Simulation summary

| Formula | Symmetry | Functional | Result |
|---|---|---|---|
| SrCu2O2 | I41/amd | r2SCAN meta-GGA | volume of the unit cell 292.0 Å³; number of atoms in the cell 20; volume per atom 14.60 Å³ |
| thortveitite-type Sc₂Si₂O₇ | - | DFT-LDA | volume of the unit cell 244.7 Å³; number of formula units Z 2; volume per atom 11.12 Å³ |
| 4H-ZnS | - | SevenNet-l3i5 (machine-learned potential) | volume of the unit cell (8 atoms) 162.0 Å³; volume per atom 20.25 Å³ |
| W7Mo | Im-3m | r2SCAN meta-GGA | volume of the unit cell 254.2 Å³; number of atoms in the cell 16 |
| Sc₂AsSe | #194 | r2SCAN meta-GGA | volume of the unit cell (8 atoms) 165.0 Å³ |
| Na2PdCl6 | R-3 | r2SCAN+D3(BJ) | volume of the unit cell (hexagonal axes, 27 atoms) 610.8 Å³; volume per atom 22.62 Å³ |
| alpha-GeTe | R3m | DFT-LDA | volume of the unit cell (hexagonal axes, 6 atoms) 152.0 Å³; volume per atom 25.34 Å³ |
| InPt₃Y | #163 | r2SCAN meta-GGA | volume of the unit cell (20 atoms) 373.8 Å³; volume per atom 18.69 Å³ |
| PtS₂ | #62 | r2SCAN meta-GGA | volume of the unit cell 223.8 Å³; number of atoms in the cell 12 |
| SrPbTe2 | R-3m | MS1 | volume of the unit cell (hexagonal axes, 12 atoms) 439.7 Å³; volume per atom 36.64 Å³ |
| Nb₂NiSr₃O₉ | #164 | r2SCAN meta-GGA | volume of the unit cell (Z = 1) 191.0 Å³; volume per atom 12.73 Å³ |
| BaPbF6 | R-3 | r2SCAN meta-GGA | volume of the unit cell (hexagonal axes, 24 atoms) 361.4 Å³; volume per atom 15.06 Å³ |
| PtLaGe | #44 | r2SCAN meta-GGA | volume of the unit cell 261.1 Å³; number of atoms in the cell 12; volume per atom 21.76 Å³ |
| YLaGeI₂ | #160 | PET-OMAD-S+D3(BJ) (machine-learned potential) | volume of the unit cell (hexagonal axes, Z = 3) 470.3 Å³ |
| PdNi₃Rh₈Ti₄ | #139 | PET-OMat-S (machine-learned potential) | volume of the unit cell (Z = 2) 438.5 Å³; volume per atom 13.70 Å³ |
| SiHBr₃ | #62 | r2SCAN+D4 | volume of the unit cell 589.2 Å³; number of atoms in the cell 20 |
| Fe2CoNi5 | Pbam | r2SCAN meta-GGA | volume of the unit cell 173.8 Å³; number of formula units Z 2 |
| Al₂Zn₁₀Ca | #69 | r2SCAN meta-GGA | volume of the unit cell 820.0 Å³; number of atoms in the cell 52 |
| cadmoselite (CdSe) | - | revTPSS | volume of the unit cell (Z = 2) 116.5 Å³; volume per atom 29.13 Å³ |
| cementite (Fe₃C) | - | optB86b-vdW | volume of the unit cell (Z = 4) 148.0 Å³ |
| zabuyelite (Li₂CO₃) | #15 | vdW-DF3-opt2 | volume of the unit cell (Z = 4) 231.8 Å³ |
| hcp Ba | - | r2SCAN meta-GGA | volume of the unit cell (2 atoms) 132.3 Å³ |
| InTe | P63/mmc | r2SCAN+D3(BJ) | volume of the unit cell 288.9 Å³; number of atoms in the cell 8 |
| C15 Zn₂Zr | #227 | optB88-vdW | volume of the unit cell (Z = 8) 401.8 Å³ |
| RbCs₂AsF₆ | #225 | MACE-MPA-0 (machine-learned potential) | volume of the unit cell 881.5 Å³; number of atoms in the cell 40 |
| Ni₃Pt₄Mn | #99 | DFT (PBEsol) | volume of the unit cell 104.8 Å³; number of formula units Z 1; volume per atom 13.10 Å³ |
| V₃Nb₃O₈ | #8 | r2SCAN+U | volume of the unit cell (28 atoms) 313.0 Å³ |
| NbSn₂Te₂ | #139 | r2SCAN+D3(BJ) | volume of the unit cell 250.8 Å³; number of atoms in the cell 10 |
| ZnSnO₂ | #99 | DFT-LDA | volume of the unit cell 64.45 Å³; number of formula units Z 1 |
| 1T-PtTe₂ | - | DFT (PBEsol) | volume of the unit cell (Z = 1) 72.67 Å³ |
| Al₂SrBa₂As₄ | #12 | DFT (PBEsol) | volume of the unit cell 492.8 Å³; number of formula units Z 2 |
| W₈Ti | #139 | DFT (PBEsol) | volume of the unit cell (Z = 2) 281.4 Å³ |